{"formula": "triclinic GeV2Se5", "sg": "P-1, #2", "xc": "r2SCAN+rVV10", "remark": "the magnetic order is undecided", "net magnetic moment [μB per formula unit]": 1.8}
{"formula": "monazite-type TbPO4", "xc": "DFT (r2SCAN)", "remark": "4f moments left out", "net magnetic moment [μB per formula unit]": 0.00}
{"formula": "tetragonal CuScLa2", "sg": "P4mm, #99", "xc": "DFT (r2SCAN)", "net magnetic moment [μB per formula unit]": 0.00}
{"formula": "tetragonal Al2BP3O12", "sg": "I-4, #82", "xc": "DFT (r2SCAN)", "net magnetic moment [μB per formula unit]": 0.00}
{"formula": "cubic Be2PtCo", "sg": "Fm-3m, #225", "xc": "DFT (r2SCAN)", "net magnetic moment [μB per formula unit]": 0.00}
{"formula": "RuBe8Ge3Si4P16", "sg": "I-4", "xc": "DFT (r2SCAN)", "net magnetic moment [μB per formula unit]": 0.00}
{"formula": "hexagonal Ni7P4", "sg": "P-6m2, #187", "xc": "DFT (r2SCAN)", "net magnetic moment [μB per formula unit]": 0.00}
{"formula": "monoclinic Ti5N2", "sg": "C2/c, #15", "xc": "DFT (r2SCAN)", "net magnetic moment [μB per formula unit]": 0.00}
{"formula": "MnPt4", "sg": "I4/mmm", "xc": "LAK", "remark": "another spin order may be lower", "net magnetic moment [μB per formula unit]": 3.94}
{"formula": "monoclinic MgV2O10P2", "sg": "C2/m, #12", "xc": "r2SCAN+U", "net magnetic moment [μB per formula unit]": 0.00}
{"formula": "monoclinic SrLaB2O6", "sg": "C2/c, #15", "xc": "DFT (r2SCAN)", "net magnetic moment [μB per formula unit]": 0.00}
{"formula": "tetragonal MnCoCaGe2", "sg": "I-4m2, #119", "xc": "WC", "net magnetic moment [μB per formula unit]": 2.39}
{"formula": "Cu2Hg2Se2IBr", "sg": "P21", "xc": "HSE06+D3", "net magnetic moment [μB per formula unit]": 0.00}
{"formula": "rhombohedral Cs3Sb2Cl9", "sg": "R3m, #160", "xc": "r2SCAN+rVV10", "net magnetic moment [μB per formula unit]": 0.00}
{"formula": "L10 PtFe", "xc": "DFT (r2SCAN)", "net magnetic moment [μB per formula unit]": 3.6}
{"formula": "monoclinic Ga2Ni7O10", "sg": "P21/m, #11", "xc": "r2SCAN+U", "net magnetic moment [μB per formula unit]": 1.00}
{"formula": "monoclinic Ga3S4", "sg": "P21/c, #14", "xc": "r2SCAN+rVV10", "net magnetic moment [μB per formula unit]": 0.00}
{"formula": "orthorhombic Fe5Co3", "sg": "Pmm2, #25", "xc": "DFT (r2SCAN)", "remark": "another spin order may be lower", "net magnetic moment [μB per formula unit]": 19.37}
{"formula": "2H-VS2", "xc": "LDA (VWN)", "net magnetic moment [μB per formula unit]": 0.01}
{"formula": "trigonal Al2CuGeO6", "sg": "P-3m1, #164", "xc": "HSE06+D3(BJ)", "remark": "another spin order may be lower", "net magnetic moment [μB per formula unit]": 1.06}
{"formula": "Nb6PtPb", "sg": "Pm-3", "xc": "DFT (r2SCAN)", "net magnetic moment [μB per formula unit]": 0.00}
{"formula": "orthorhombic VNb5S8", "sg": "Pmna, #53", "xc": "DFT (r2SCAN)", "net magnetic moment [μB per formula unit]": 0.00}
{"formula": "Ca3AuN", "sg": "Pm-3m", "xc": "DFT (r2SCAN)", "net magnetic moment [μB per formula unit]": 0.00}
{"formula": "rhombohedral V3FeO7", "sg": "R-3, #148", "xc": "DFT (r2SCAN)", "remark": "another spin order may be lower", "net magnetic moment [μB per formula unit]": 1.00}
{"formula": "monoclinic AgBO2", "sg": "Cc, #9", "xc": "DFT (r2SCAN)", "net magnetic moment [μB per formula unit]": 0.00}
{"formula": "rhombohedral TiHfFeLiO6", "sg": "R3, #146", "xc": "DFT (r2SCAN)", "remark": "another spin order may be lower", "net magnetic moment [μB per formula unit]": 5.0}
{"formula": "cubic V2BO4", "sg": "Fd-3m, #227", "xc": "r2SCAN+U", "net magnetic moment [μB per formula unit]": 0.00}
{"formula": "tetragonal Ag3SiTe4", "sg": "I-42m, #121", "xc": "DFT (r2SCAN)", "net magnetic moment [μB per formula unit]": 0.00}
{"formula": "Ba2OsGaO6", "sg": "Fm-3m", "xc": "r2SCAN+D3(BJ)", "remark": "not the ground state", "net magnetic moment [μB per formula unit]": 3.0}
{"formula": "orthorhombic CuLa2CsTeS3", "sg": "Cmcm, #63", "xc": "DFT (r2SCAN)", "net magnetic moment [μB per formula unit]": 0.00}
{"formula": "tetragonal SnGa4Sb2Te", "sg": "I-42m, #121", "xc": "hybrid DFT (HSE06)", "net magnetic moment [μB per formula unit]": 0.00}
{"formula": "MgVO2", "sg": "R-3m", "xc": "r2SCAN+U", "net magnetic moment [μB per formula unit]": 0.00}